| Crystal | Symmetry | Case | Functional | Result |
|---|---|---|---|---|
| ordered Mg₀.₂₅Cd₀.₂₅Hg₀.₂₅Zn₀.₂₅Te | No. 6 | - | MACE-MPA-0 (machine-learned potential) | lowest optical phonon at the zone centre (negative if imaginary) 28.83 cm⁻¹ |
| InTi3N2 | P63/mmc | (10-10) surface | r2SCAN meta-GGA | surface energy 1.58 J/m2 |
| scandium niobium oxide ScNbO₄ | No. 30 | - | r2SCAN + spin-orbit coupling | valence spin splitting 0.00 meV; conduction spin splitting 13 meV; conduction spin splitting coefficient α 0.07 eV Å |
| Cs2YPu3O12 | C2/m | - | r2SCAN meta-GGA | calculated band gap 0.75 eV |